DFT results

DFT (r2SCAN) gives AlZr3C in Cmcm, no. 63 a rigidity modulus of 94 GPa and a Young's modulus of 229 GPa.
r²SCAN+rVV10 gives tellurium disulfide in R-3m, no. 166 a rigidity modulus of 17.3 GPa, a Young's modulus of 44.1 GPa, a ν of 0.27, a theoretical density of 4.25 g cm⁻³, a bulk modulus (K) of 26.5 GPa and a universal elastic anisotropy index of 4.1.